Computed values

compound; space group; theory; result
HRhTe2; Pmn2_1; HSE06+D3(BJ); "unit cell volume 160.7 Å³; number of formula units Z 2"
WAl4; Cm; vdW-DF2; "cell volume V 507.3 Å³; number of atoms in the cell 30"
TaPt; Cmcm; r²SCAN; cell volume (8 atoms) 132.7 Å³
In3AlAs2P2; Pmm2; HSE; "volume of the conventional unit cell 204.4 Å³; number of atoms in the cell 8"
BeSiSb2; I-42d; AM05; "unit cell volume 389.7 Å³; number of formula units Z 4"
rutile GeO2; P42/mnm; GGA-PBEsol; unit cell volume (Z = 2) 56.55 Å³
MgSn2Bi2; R-3m; PET-MAD-S 1.6 (machine-learned potential); "cell volume (hexagonal axes) 450.9 Å³; number of atoms in the cell 15; volume per atom 30.06 Å³"
ZnBeP2ON4; Cmc2_1; r²SCAN; volume of the unit cell (36 atoms) 346.7 Å³
CuAu-I ordered GaInAs2; -; GGA-PBEsol; "unit-cell volume 101.5 Å³; number of formula units Z 1; volume per atom 25.39 Å³"
AuAl; Pnma; r²SCAN; "cell volume (8 atoms) 138.1 Å³; volume per atom 17.26 Å³"
RuNi2; Fm-3m; PET-OMat-S (machine-learned potential); "unit cell volume 175.0 Å³; number of atoms in the cell 12"
BaScSn; P4/nmm; HSE; cell volume V (6 atoms) 205.2 Å³
ZnSc2HfO6; P-6m2; SevenNet-l3i5 (machine-learned potential); volume of the conventional unit cell (10 atoms) 123.9 Å³
YCrO4; I41/amd; r²SCAN; "conventional cell volume 316.1 Å³; number of atoms in the cell 24"
CuIrS2; C2/m; GGA-PBEsol; unit cell volume (16 atoms) 261.4 Å³
L12 ScPd3; -; PET-OMat-S (machine-learned potential); conventional cell volume (Z = 1) 64.33 Å³
PTe; I4/mmm; GGA-PBEsol; volume of the conventional unit cell (8 atoms) 196.2 Å³
Zn5SeTe4; Cm; DFT-LDA; "unit cell volume 532.5 Å³; number of atoms in the cell 20"
La5YP2As4; C2/m; GGA-PBEsol; volume of the unit cell (24 atoms) 650.8 Å³
inverse Heusler Fe2NiSi; -; r²SCAN; "unit cell volume 177.9 Å³; number of formula units Z 4"
CdNiTe2; R-3m; vdW-DF; "cell volume (hexagonal axes) 309.9 Å³; number of atoms in the cell 12"
Nb3Pd; P4/mmm; GGA-PBEsol; "unit-cell volume 67.00 Å³; number of atoms in the cell 4"
Bi2Se2S; C2/m; PET-MAD-S 1.6+D3(BJ) (machine-learned potential); "cell volume 276.8 Å³; number of atoms in the cell 10"
RuIrNi; I4mm; PET-OMat-S (machine-learned potential); unit-cell volume (6 atoms) 78.85 Å³
Cs2FI; R-3m; GGA-PBEsol; "cell volume (hexagonal axes) 447.6 Å³; number of formula units Z 3"
SrZn2O3; Cmc21; HSE; "volume of the conventional unit cell (24 atoms) 342.7 Å³; volume per atom 14.28 Å³"
Hg3SnF6; C2/m; r²SCAN; cell volume V (20 atoms) 356.2 Å³
SrAuZn2Sn; I4mm; r2SCAN+SOC; "unit cell volume 225.5 Å³; number of formula units Z 2"
TlGeI3; R3m; GGA-PBEsol; cell volume (hexagonal axes, 15 atoms) 593.3 Å³
Ge4Sn3C; Pm; r2SCAN+SOC; "volume of the conventional unit cell 190.8 Å³; number of formula units Z 1; volume per atom 23.86 Å³"
Au3Sn3Sb; P2_1/m; r²SCAN; cell volume V (Z = 2) 355.0 Å³
L12 FePd3; Pm-3m; EAM (force field); "unit cell volume (4 atoms) 56.13 Å³; volume per atom 14.03 Å³"